{"compound": "BaCaSnSb2", "space_group": "Cmc2_1, #36", "system": "temperature: 300 K", "method": "r2SCAN+rVV10", "cubic forces at classical thermal displacements percent of harmonic": 24, "four phonon percent of heat carrying phonons scattering": 13, "tunnelling percent of conductivity": 16}